[HSE06 with spin–orbit coupling] LiOH·H2O (C2/m), holes: thermopower at room temperature for a doping level of 1e+18 cm⁻³ = 756 μV K⁻¹, thermopower at room temperature for a doping level of 1e+19 cm⁻³ = 558 μV K⁻¹, thermopower at room temperature for a doping level of 1e+20 cm⁻³ = 364 μV K⁻¹, thermopower at room temperature for a doping level of 1e+21 cm⁻³ = 193 μV K⁻¹
[r2SCAN+U] Fe7(PO4)6 (P-1): logarithmic volume derivative of the magnetic moment = 0.04, bulk modulus (K) = 116 GPa
[DFT (r2SCAN)] ZnIr9Mn2 (P4/mmm): manganese 3d occupation number per atom = 5.6, normalized first moment of the occupied Mn 3d projected density of states about EF = -2.82 eV, iridium 5d occupation number per atom = 8.0, normalized first moment of the occupied Ir 5d projected density of states about EF = -3.38 eV, zinc 3d occupation number per atom = 10, normalized first moment of the occupied Zn 3d projected density of states about EF = -7.19 eV
[DD-RSH-CAM with spin-orbit coupling] wurtz-stannite HgAg2GeS4 (Pmn2_1): offset of the lowest direct gap above the band gap calculated with DD-RSH-CAM = 0.00 eV
[r2SCAN+rVV10] K2HfSb2O6 (P-3m1): mean atomic volume = 18.6 A^3/atom
[DFT (r2SCAN)] GaTa2C(0001) slab (R3m), Ga termination above Ta and C: work function = 4.53 eV
[hybrid DFT (HSE06)] NbLaBa2O6 (R-3): computed band-gap energy = 4.68 eV
[r2SCAN0] MgBaO2 (P3_121): static dielectric constant = 11.5